Computed values

## Li4Mn3GaO8 in No. 5
PBE+U results
volume of the unit cell (32 atoms): 303.4 Å³

## PtPdTe2S2 in Pm
PBE+D3(BJ) results
volume of the conventional unit cell (Z = 1): 119.5 Å³
volume per atom: 19.92 Å³